When Cm ScAl3N4(010) on P-6m2 WC(11-20) is calculated with r2SCAN+rVV10 (remark: an idealized interface; this method failed its lab check), the inverse interfacial capacitance density at fixed ionic positions is -0.8 m²/F and the EOT adder in the frozen-ion approximation is -0.3 angstrom.